Computed values

Crystal; Space group; Method; Result
rhombohedral TbOF; -; PET-OMat-S (machine-learned potential); "volume of the unit cell (hexagonal axes) 245.1 Å³; number of formula units Z 6; volume per atom 13.62 Å³"
CsCl-type LiHg; Pm-3m, #221; r2SCAN; unit-cell volume (2 atoms) 36.56 Å³